r2SCAN+U run on Br2I4NaU (C2) finished: U–Br nearest-neighbor distance = 2.70 Å, U–I nearest-neighbor distance = 2.93 Å, Na–Br nearest-neighbor distance = 3.04 Å
DFT (r2SCAN) run on Pd2PtRh (P4/mmm) finished: Rh–Pd nearest-neighbor distance = 2.73 Å, first-neighbor distance r(Pt–Pt) = 2.74 Å
DFT (r2SCAN) run on AlPdSc2 (P4/mmm) finished: Sc–Pd nearest-neighbor distance = 2.85 Å, Sc–Al nearest-neighbor distance = 2.93 Å
r2SCAN+rVV10 run on HgTaI6 (C2/m) finished: Ta–I nearest-neighbor distance = 2.73 Å, Hg–I nearest-neighbor distance = 2.97 Å
r2SCAN+U run on B2MgMnO5 (P-1) finished: B–O nearest-neighbor distance = 1.35 Å, Mg–O nearest-neighbor distance = 2.02 Å, Mn–O nearest-neighbor distance = 2.05 Å
r2SCAN+rVV10 run on C14H34CuN4O18S2 (P-1) finished: H–O nearest-neighbor distance = 0.97 Å, N–H nearest-neighbor distance = 1.03 Å, H–C nearest-neighbor distance = 1.08 Å, N–C nearest-neighbor distance = 1.33 Å, O–S nearest-neighbor distance = 1.47 Å, Cu–O nearest-neighbor distance = 1.97 Å
DFT (r2SCAN) run on FeCo3 (P4/nmm) finished: first-neighbor distance r(Co–Co) = 2.41 Å, Fe–Co nearest-neighbor distance = 2.44 Å
DFT (r2SCAN) run on CmPdCuSi2 (I-4m2) finished: first-neighbor distance r(Si–Si) = 2.35 Å, Cu–Si nearest-neighbor distance = 2.44 Å, Pd–Si nearest-neighbor distance = 2.44 Å, closest curium–silicon separation = 3.11 Å